Simulation summary

| compound | space group | theory | result |
|---|---|---|---|
| LiBa₂NbO₆ | Fm3̄m | r2SCAN+rVV10 | unit-cell volume (40 atoms) 546.7 Å³; volume per atom 13.67 Å³ |
| La₂NiPtSi₂ | Pc | r2SCAN+rVV10 | unit cell volume 253.4 Å³; number of atoms in the cell 12; volume per atom 21.12 Å³ |
| pilsenite (Bi4Te3) | R-3m | PBE+D3(BJ) | volume of the conventional unit cell (hexagonal axes, Z = 3) 710.8 Å³ |
| Mg₆Se₅Te | R3 | PET-OMAD-S (machine-learned potential) | unit-cell volume (hexagonal axes) 980.7 Å³; number of formula units Z 3 |
| ZrCoNiGa | Imm2 | PET-OMat-S (machine-learned potential) | unit cell volume (8 atoms) 113.1 Å³ |
| Hf₃Te₂O₁₂ | Ia3̄d | r2SCAN | unit cell volume 1571 Å³; number of formula units Z 8; volume per atom 11.55 Å³ |
| Mn₂Ge | I4/mmm | PBEsol | conventional cell volume (12 atoms) 152.1 Å³; volume per atom 12.67 Å³ |
| RbScF₂Cl₂ | P4/mmm | LDA | volume of the unit cell (Z = 1) 130.6 Å³ |
| Pt3In2 | Pnma | r2SCAN | conventional cell volume (60 atoms) 1108 Å³ |
| W2NiC2 | Pnma | r2SCAN | conventional cell volume (Z = 4) 208.8 Å³; volume per atom 10.44 Å³ |
| BaPbZrNbO₆ | Pmm2 | PBE | unit cell volume 144.4 Å³; number of formula units Z 1 |
| In₂GaP₃ | P3m1 | PET-OMAD-S (machine-learned potential) | volume of the conventional unit cell (Z = 1) 141.9 Å³; volume per atom 23.65 Å³ |
| HfZrSn | I4/mmm | r2SCAN | volume of the unit cell 270.7 Å³; number of formula units Z 4 |
| Ti₃Mo₃Al₂ | R32 | r2SCAN+rVV10 | unit-cell volume (hexagonal axes) 373.9 Å³; number of formula units Z 3 |
| Cu3Au-type Cu₃Pt | - | PBEsol | cell volume V (4 atoms) 49.37 Å³ |
| BaScTe₂F | P4/mmm | r2SCAN | unit cell volume (5 atoms) 142.1 Å³; volume per atom 28.42 Å³ |